- NiIr$_8$ (I4/mmm): r2SCAN total e–ph coupling constant 0.46, share of the total EPC constant due to the three lowest-frequency phonon branches 11 %, superconducting T$_c$ 0.91 K, anisotropic T$_c$ 0.99 K, McMillan T$_c$ 1.0 K, T$_c$^AD 1.0 K
- CoAuS$_2$ (R-3m): r2SCAN static dielectric constant ε$_0$ 13.7
- Y$_4$SnSbN (Cmcm): r²SCAN+rVV10 Sn magnetic moment -0.04 μB, Sb magnetic moment -0.03 μB
- Lu$_3$ScO$_6$ (R-3): r2SCAN modulus of rigidity 75 GPa, tensile modulus 196 GPa
- Zr$_3$TiAs$_4$ (P3m1), at 7.5 gigapascals: HSE06 cell volume per atom 18.4 Å³ per atom
- NiAl$_2$TeO$_6$ (C2/c): r²SCAN+U shifted to the HSE06 gap refractive index n along [010] at λ = 589 nm 1.97, refractive index at 589 nm normal to the bc plane 2.01, RI at 589 nm (along c) 2.07
- Ca$_2$PtAu (Fm-3m), neutral interstitial N, 32-atom host supercell: r²SCAN+D3(BJ)-ATM density of states within about 0.4 eV of the Fermi energy 0.396 states/eV per atom
- Y3ZrSb4 (Cmmm): r²SCAN+rVV10 centre of gravity of the occupied Sb 5p states with respect to the Fermi energy -2.90 eV
- BaW$_2$TeO$_9$ (P2$_1$), temperature: 300 K: r2SCAN Λ$_{median}$ of heat-carrying phonons 9.1 nm, median group speed of heat-conducting phonon modes 1.7 km/s, median relaxation time of heat-carrying phonons 5.3 ps
- RbPbSbBr6 (P312): r²SCAN+rVV10 mean Bader atomic volume of rubidium 29.7 Å³, mean Bader atomic volume of lead 25.5 Å³, mean Bader atomic volume of antimony 20.6 Å³, mean Bader atomic volume of bromine 43.0 Å³
- Ti3WN6 (C2/m): r2SCAN volumetric mass density 5.23 g/cm3, cohesive energy of the solid 6.34 eV per atom
- Ba2CoF6 (Cmce): r²SCAN+U average on-site IFC (Ba) 114 N/m, average on-site IFC (Co) 210 N/m, average on-site IFC (F) 75 N/m